Calculated properties

Task: estimate the r²SCAN+rVV10 result for K2HgCl4 [#55].
Answer: volume of the unit cell 394.9 Å³, number of formula units Z 2 and volume per atom 28.21 Å³

Task: estimate the r²SCAN+SOC result for Hf2W2N3 [#44].
Answer: volume of the unit cell (Z = 2) 167.4 Å³

Task: estimate the PET-OMat-S (machine-learned potential) result for In2Al2N3Sb [#6].
Answer: volume of the unit cell 136.1 Å³ and number of formula units Z 1

Task: estimate the r2SCAN result for SrAu2Ga [#166].
Answer: volume of the unit cell (hexagonal axes, Z = 3) 284.5 Å³

Q: What does SevenNet-l3i5+D3(BJ) (machine-learned potential) give for BST50 (BaSrTi2O6) [#25]?
A: The volume of the unit cell is 125.3 Å³, the number of atoms in the cell is 10 and the volume per atom is 12.53 Å³.

Q: What does r²SCAN+rVV10 give for potassium tribromide (KBr3) [#61]?
A: The volume of the unit cell is 1049 Å³ and the number of atoms in the cell is 32.

Task: estimate the PBEsol result for Co3Cu3Sb2 [#38].
Answer: volume of the unit cell 208.5 Å³, number of formula units Z 2 and volume per atom 13.03 Å³

Q: What does r2SCAN give for TlLuF4 [#140]?
A: The volume of the unit cell is 377.3 Å³ and the number of atoms in the cell is 24.